Simulation summary

Task: estimate the r2SCAN+rVV10 with HSE06 band edges result for orthorhombic Cu₂ZnSiS₄(110) with an orthorhombic Li₃PO₄(100) overlayer.
Answer: Ev(Li₃PO₄) - Ev(Cu₂ZnSiS₄) -2.50 eV and Ec(Li₃PO₄) - Ec(Cu₂ZnSiS₄) 2.77 eV